According to PBE, CsTl4F5 (No. 85) has a total spin moment per formula unit of 0.00 μB.

At the r2SCAN level, θ-Fe4Al13 (No. 12) (remark: the magnetic order is undecided) shows a total spin moment per formula unit of 0.00 μB.

According to r2SCAN, SnB12Cl12 (R3) has a total spin moment per formula unit of 0.00 μB.

At the r2SCAN level, InMo3Te3 (No. 176) shows a total spin moment per formula unit of 0.00 μB.